DFT results

1. K$_{3}$H$_{2}$Br (P-3m1): r²SCAN+rVV10 energy above hull (E$_{hull}$) 26 meV atom⁻¹, cohesive energy 2.33 eV atom⁻¹, calculated density 2.07 g cm⁻³
2. Na$_{2}$ZrGeTe$_{4}$ (P2/m): r²SCAN+rVV10 energy above hull (E$_{hull}$) 21 meV atom⁻¹, cohesive energy 3.64 eV atom⁻¹, calculated density 5.21 g cm⁻³, formation energy with SOC -0.843 eV atom⁻¹
3. RbNaZn$_{2}$Br$_{6}$ (C2/c): r²SCAN+rVV10 energy above hull (E$_{hull}$) 58 meV atom⁻¹, cohesive energy 2.75 eV atom⁻¹, calculated density 3.43 g cm⁻³
4. CaFe2O4-type BaLa$_{2}$O$_{4}$: DFT (r2SCAN) energy above hull (E$_{hull}$) 0.0 meV atom⁻¹, cohesive energy 6.47 eV atom⁻¹, calculated density 6.34 g cm⁻³
5. AgMgHg$_{2}$F$_{8}$ (P-1): DFT (r2SCAN) energy above hull (E$_{hull}$) 57 meV atom⁻¹, cohesive energy 3.09 eV atom⁻¹, calculated density 6.93 g cm⁻³, formation energy with SOC -2.034 eV atom⁻¹
6. MoP$_{2}$O$_{7}$ (Pa-3): r²SCAN+U energy above hull (E$_{hull}$) 42 meV atom⁻¹, calculated density 3.16 g cm⁻³
7. Rb$_{3}$Y$_{2}$AcSe$_{6}$ (C2/m): r²SCAN+rVV10 energy above hull (E$_{hull}$) 14 meV atom⁻¹, cohesive energy 4.65 eV atom⁻¹, calculated density 4.89 g cm⁻³, formation energy with SOC -2.044 eV atom⁻¹
8. LiCrHfS4 (Imma): DFT (r2SCAN) energy above hull (E$_{hull}$) 3 meV atom⁻¹, cohesive energy 4.83 eV atom⁻¹, calculated density 4.43 g cm⁻³, formation energy with SOC -1.511 eV atom⁻¹